First-principles data

At the PET-OMat-S (machine-learned potential) level, Tl2PbCl6 [P-3m1] shows a unit-cell volume (9 atoms) of 304.3 Å³ and a volume per atom of 33.81 Å³.
At the r2SCAN+D3(BJ) level, TaSn₃S₄Se₄ [P3m1, trigonal] shows a volume of the unit cell (12 atoms) of 294.6 Å³.
According to HSEsol, Ga₃Al₂As₅ [C2, monoclinic] has a unit cell volume of 447.8 Å³ and a number of atoms in the cell of 20.
At the rev-vdW-DF2 level, Al2B2N3P [Pmm2] shows a cell volume V (8 atoms) of 103.1 Å³ and a volume per atom of 12.89 Å³.
According to DFT-PBEsol, CaCuFeGe₂ [I4̄m2, tetragonal] (remark: not the ground state) has a unit-cell volume of 168.3 Å³ and a number of formula units Z of 2.
According to DFT-r2SCAN, PbCu₃S₄ [I4̄2m, tetragonal] has a unit cell volume of 318.2 Å³ and a number of atoms in the cell of 16.
According to DFT-r2SCAN, CrRh₂O₆ [P4₂/mnm, tetragonal] has a cell volume V (Z = 2) of 181.3 Å³.
At the rigid-ion Morse (force field) level, polar orthorhombic zirconia shows a unit cell volume (12 atoms) of 137.0 Å³.
At the MACE-MPA-0 (machine-learned potential) level, Ni₅AgCu₄Bi₂ [Cm, monoclinic] shows a cell volume V (24 atoms) of 341.5 Å³.
At the SevenNet-0 (machine-learned potential) level, InBi [Fm-3m] shows a cell volume (8 atoms) of 253.1 Å³.
At the DFT-PBE level, CaZrCSe [P3m1, trigonal] shows a cell volume (4 atoms) of 106.0 Å³.
At the r2SCAN+rVV10 level, Mg₂PoS [I4̄2d, tetragonal] shows a volume of the unit cell of 457.1 Å³, a number of atoms in the cell of 16 and a volume per atom of 28.57 Å³.
According to rev-vdW-DF2, Te [Fmmm] has a unit cell volume of 248.1 Å³, a number of atoms in the cell of 8 and a volume per atom of 31.01 Å³.
According to DFT-r2SCAN, tetragonal perovskite strontium stannate has a unit cell volume (20 atoms) of 265.0 Å³ and a volume per atom of 13.25 Å³.
At the DFT-r2SCAN level, silicon [P2₁/m, monoclinic] shows a volume of the conventional unit cell (10 atoms) of 207.0 Å³ and a volume per atom of 20.70 Å³.
At the DFT-r2SCAN level, BiB₅O₉ [P1, triclinic] shows a unit cell volume (Z = 1) of 216.3 Å³.
According to r2SCAN+D3(BJ), MgCdZn₂Se₄ [Amm2, orthorhombic] has a unit cell volume of 394.5 Å³ and a number of formula units Z of 2.
According to PET-OMAD-S (machine-learned potential), Mg₃Au₂Hg₂Sb₄ [P3̄m1, trigonal] has a unit cell volume (11 atoms) of 269.2 Å³.
According to DFT-r2SCAN, Zr₃Al [P6₃/mmc, hexagonal] has a unit cell volume of 168.7 Å³ and a number of atoms in the cell of 8.
According to GFN1-xTB (tight binding), InB₅As₆ [Amm2, orthorhombic] (remark: doubtful: it relaxed to a cell whose proportions differ from the given one's by over 8%) has a unit cell volume (Z = 2) of 419.9 Å³.
According to DFT-PBEsol, Ti₃MoC₂N₂ [P4mm, tetragonal] has a volume of the unit cell (Z = 1) of 77.27 Å³.
According to MACE-MPA-0 (machine-learned potential), Ti₂Ge [I4/mcm, tetragonal] has a volume of the conventional unit cell of 192.3 Å³ and a number of atoms in the cell of 12.
According to DFT-PBEsol, Mo₂RuCu [P4mm, tetragonal] has a cell volume of 55.84 Å³ and a number of atoms in the cell of 4.
At the DFT-r2SCAN level, orthorhombic copper monotelluride shows a unit cell volume (Z = 2) of 96.56 Å³ and a volume per atom of 24.14 Å³.